Task: estimate the r2SCAN meta-GGA result for a (010)-oriented surface of dichromium carbide (Cr2C) (Pnnm) (Cr termination above C).
Answer: direction-averaged surface stress (tensile positive) 1.6 N/m

Task: estimate the r²SCAN+rVV10 result for CdSn2As2 (0001) (R-3m) (Sn termination above As).
Answer: direction-averaged surface stress (tensile positive) 1.2 N/m

Q: What does r2SCAN meta-GGA give for NiAsO2 (100) (P2/c) (a half-occupied layer of As termination above O)?
A: The direction-averaged surface stress (tensile positive) is 0.6 N/m.

Q: What does r2SCAN meta-GGA give for YCuHfS4 (011) (Imma) (a half-occupied layer of Y termination above Cu)?
A: The direction-averaged surface stress (tensile positive) is -0.2 N/m.

Task: estimate the r2SCAN meta-GGA result for CaIrZn3 (110) (P4/nmm) (a half-occupied layer of CaZn termination above IrZn2).
Answer: direction-averaged surface stress (tensile positive) 1.1 N/m

Q: What does r2SCAN meta-GGA give for the (111) surface of β-WB (Cmcm) (ending in B over W)?
A: The direction-averaged surface stress (tensile positive) is 6.1 N/m.

Q: What does r2SCAN meta-GGA give for the (112) surface of Ba2MgGa3Al4 (P-4m2) (ending in GaAl over Ba2MgGaAl2)?
A: The direction-averaged surface stress (tensile positive) is 1.1 N/m.

Q: What does r2SCAN meta-GGA give for Fe2Pt3 (100) (Fdd2) (Pt termination above Fe)?
A: The direction-averaged surface stress (tensile positive) is 2.3 N/m.

Task: estimate the r²SCAN+rVV10 result for Ba8IrO2 (010) (C2/m) (2 Ba termination above Ba4IrO2).
Answer: direction-averaged surface stress (tensile positive) 0.2 N/m

Task: estimate the r2SCAN meta-GGA result for Hf3C2N (011) (Immm) (a half-occupied layer of N termination above Hf).
Answer: direction-averaged surface stress (tensile positive) 0.1 N/m

Task: estimate the r2SCAN meta-GGA result for a (110)-oriented surface of dizinc stannate (Zn2SnO4) (Cmmm) (Zn termination above O).
Answer: direction-averaged surface stress (tensile positive) 0.4 N/m

Q: What does r2SCAN meta-GGA give for the (100) surface of GeAs4S8 (F-43m) (ending in As2S4 over Ge)?
A: The direction-averaged surface stress (tensile positive) is 1.0 N/m.